DFT results

We ran DFT-r2SCAN on Sc₆As₅Te [C2/m] and found that its shear modulus of elasticity is 60.0 GPa, its elastic modulus is 147 GPa, its Poisson's ratio is 0.22, its D_calc is 5.02 g/cm³, its bulk modulus of elasticity is 87.7 GPa and its AU is 0.35.